Crystal	Symmetry	Functional	Unit cell volume (8 atoms) [Å³]	Volume per atom [Å³]
Zr3NbC4	Pm-3m	rev-vdW-DF2	99.53	12.44